DFT results

compound  space group  theory  result
IrMoGe  P4/nmm, tetragonal  PBE  unit cell volume (Z = 2) 96.28 Å³; volume per atom 16.05 Å³
YGe3  Cmcm, orthorhombic  PBEsol  unit cell volume (16 atoms) 320.3 Å³; volume per atom 20.02 Å³